| Crystal | Symmetry | Method | Result | lab value |
|---|---|---|---|---|
| orthorhombic Ti2MnCo3 | Cmmm, No. 65 | r²SCAN + spin-orbit coupling | magnetic anisotropy constant K 0.33 MJ/m³; E_MAE 0.039 meV per magnetic atom; μ₀H_a 0.92 T; dimensionless magnetic hardness (κ) 0.71; BH_max limit 161 kJ/m³; μ₀M_spin 0.90 T | - |
| Co4Ni | I4/m | r²SCAN + spin-orbit coupling | magnetic anisotropy constant K -0.68 MJ/m³; E_MAE -0.045 meV per magnetic atom; μ₀M_spin 1.75 T | Co0.8Ni0.2 (alloy, hcp, P63/mmc): magnetic anisotropy constant 0.17 MJ/m³ (single crystal, K1 (Ku1), minor fcc phase present, torque magnetometry); Ni0.2Co0.8 (alloy, hcp, P63/mmc): saturation magnetisation 1.635 T |
| YNi2 | P6/mmm | r²SCAN + spin-orbit coupling | magnetic anisotropy constant K 0.68 MJ/m³; E_MAE 0.11 meV per magnetic atom | - |
| tetragonal ZrTaFe2 | P4/mmm, No. 123 | r²SCAN + spin-orbit coupling | magnetic anisotropy constant K 1.36 MJ/m³; E_MAE 0.26 meV per magnetic atom | - |
| rhombohedral Ti2FeRhSb2 | R3m, No. 160 | r²SCAN + spin-orbit coupling | magnetic anisotropy constant K -0.23 MJ/m³; E_MAE -0.16 meV per magnetic atom | - |
| orthorhombic Ca3MnO4 | Cmmm, No. 65 | r²SCAN + spin-orbit coupling | magnetic anisotropy constant K 0.013 MJ/m³; E_MAE 0.0084 meV per magnetic atom | - |
| CrTi2Te6 | P-3m1 | r²SCAN + spin-orbit coupling | magnetic anisotropy constant K -0.88 MJ/m³; E_MAE -1.3 meV per magnetic atom; μ₀M_spin 0.12 T | - |
| tetragonal ScCoNi2C | P4/mmm, No. 123 | r²SCAN + spin-orbit coupling | magnetic anisotropy constant K 0.38 MJ/m³; E_MAE 0.13 meV per magnetic atom; μ₀H_a 2.6 T; dimensionless magnetic hardness (κ) 1.87; BH_max limit 27 kJ/m³; μ₀M_spin 0.37 T | - |
| monoclinic MgInVO4 | C2/m, No. 12 | r²SCAN + spin-orbit coupling | magnetic anisotropy constant K 0.086 MJ/m³ | - |
| orthorhombic Ta4VFe3 | Pmmm, No. 47 | r²SCAN + spin-orbit coupling | magnetic anisotropy constant K 3.37 MJ/m³; E_MAE 0.82 meV per magnetic atom | - |
| FeRh4Zn2In | P4/mmm | r²SCAN + spin-orbit coupling | magnetic anisotropy constant K -0.66 MJ/m³; E_MAE -0.46 meV per magnetic atom; μ₀M_spin 0.48 T | - |
| rhombohedral LaSc2Co9 | R-3m, No. 166 | r²SCAN + spin-orbit coupling | magnetic anisotropy constant K 1.53 MJ/m³; E_MAE 0.18 meV per magnetic atom; μ₀H_a 4.7 T; dimensionless magnetic hardness (κ) 1.68; BH_max limit 135 kJ/m³; μ₀M_spin 0.82 T | - |
| hexagonal Zr6FeIn2 | P-62m, No. 189 | r²SCAN + spin-orbit coupling | magnetic anisotropy constant K 0.13 MJ/m³; E_MAE 0.16 meV per magnetic atom | - |
| Sc2Fe3Ru | R-3m | r²SCAN + spin-orbit coupling | magnetic anisotropy constant K -1.86 MJ/m³; E_MAE -0.35 meV per magnetic atom; μ₀M_spin 0.79 T | - |
| tetragonal Sr2Mn2OSe2F2 | I4/mmm, No. 139 | r²SCAN + spin-orbit coupling | magnetic anisotropy constant K 0.10 MJ/m³; E_MAE 0.052 meV per magnetic atom | - |
| tetragonal Mg4VPt5 | P4/mmm, No. 123 | r²SCAN + spin-orbit coupling | magnetic anisotropy constant K -0.95 MJ/m³; E_MAE -0.91 meV per magnetic atom | - |
| rhombohedral FeTi3Te6 | R-3, No. 148 | r²SCAN + spin-orbit coupling | magnetic anisotropy constant K 2.49 MJ/m³; E_MAE 0.99 meV per magnetic atom; μ₀M_spin 0.09 T | - |
| tetragonal LaTiPt2Zn | I-4m2, No. 119 | r²SCAN + spin-orbit coupling | magnetic anisotropy constant K -0.21 MJ/m³; E_MAE -0.13 meV per magnetic atom | - |
| VWMnCo9 | R3m | r²SCAN + spin-orbit coupling | magnetic anisotropy constant K -1.82 MJ/m³; E_MAE -0.14 meV per magnetic atom; μ₀M_spin 1.11 T | - |
| tetragonal Co3CuAl4 | P4/mmm, No. 123 | r²SCAN + spin-orbit coupling | magnetic anisotropy constant K 0.038 MJ/m³; E_MAE 0.0074 meV per magnetic atom | - |
| MgMnSb2S4Br2 | C2/m | r²SCAN + spin-orbit coupling | magnetic anisotropy constant K 0.062 MJ/m³; E_MAE 0.089 meV per magnetic atom | - |
| cubic La12Co6Sb | Im-3, No. 204 | r²SCAN + spin-orbit coupling | magnetic anisotropy constant K 0.086 MJ/m³; E_MAE 0.047 meV per magnetic atom | - |
| CrNi2Pt | P4/mmm | r²SCAN + spin-orbit coupling | magnetic anisotropy constant K 7.29 MJ/m³; E_MAE 2.3 meV per magnetic atom; μ₀H_a 35 T; dimensionless magnetic hardness (κ) 5.74; BH_max limit 55 kJ/m³; μ₀M_spin 0.53 T | - |
| FePd4Cu4 | I4/mmm | r²SCAN + spin-orbit coupling | magnetic anisotropy constant K 0.23 MJ/m³; E_MAE 0.17 meV per magnetic atom; μ₀H_a 1.4 T; dimensionless magnetic hardness (κ) 1.30; BH_max limit 34 kJ/m³; μ₀M_spin 0.41 T | - |